Simulation summary

formula, symmetry, theory, total DOS at the Fermi energy calculated with SOC [per eV per atom]
BaRhIn3Sn, Pmma, DFT-r2SCAN, 0.31
Pd₂PtZn₆, "C2/c, #15", DFT-r2SCAN, 0.22
K₂TlTe₂, "Ibam, #72", r2SCAN+rVV10, 0.35
CuScHfSe₄, "Imma, #74", DFT-r2SCAN, 0.007